Within r2SCAN+rVV10, Al₃SbI₆ (Cm) is found to have a unit cell volume (20 atoms) of 759.8 Å³.

Within r2SCAN, ilmenite-type ZnSnO3 (R-3) is found to have a unit cell volume (hexagonal axes) of 343.7 Å³, a number of formula units Z of 6 and a volume per atom of 11.46 Å³.

Within PBE, LaLuAl₂O₆ (Imm2) is found to have a unit cell volume of 213.6 Å³, a number of formula units Z of 2 and a volume per atom of 10.68 Å³.

Within MACE-MPA-0 (machine-learned potential), SrCaC₂H₄O₆Cl₂ (Cm) is found to have a volume of the conventional unit cell (32 atoms) of 429.6 Å³.

Within PET-OMat-S (machine-learned potential), BaSrY₂O₅ (P1̄) is found to have a unit cell volume (18 atoms) of 307.1 Å³.

Within PBEsol, spinel MnIn₂O₄ is found to have a volume of the unit cell of 730.0 Å³ and a number of atoms in the cell of 56.

Within r2SCAN, Zr₃GeO₈ (I4̄2m) is found to have a cell volume (Z = 2) of 264.0 Å³.

Within r2SCAN, YCo₄Ir (P6̄m2) is found to have a unit cell volume (6 atoms) of 87.96 Å³ and a volume per atom of 14.66 Å³.

Mo₂CSi (Pmm2) was studied in HSE06, where its cell volume V equals 50.37 Å³ and its number of formula units Z equals 1.

Within PBEsol, SrPd₂Si₂ (P4/nmm) is found to have a cell volume V of 180.7 Å³, a number of atoms in the cell of 10 and a volume per atom of 18.07 Å³.

V₅Ir₂Pt₄ (Pbam) was studied in r2SCAN, where its unit cell volume equals 315.7 Å³, its number of atoms in the cell equals 22 and its volume per atom equals 14.35 Å³.

Within r2SCAN, ZrPdSi (Pnma) is found to have a cell volume V of 197.0 Å³ and a number of atoms in the cell of 12.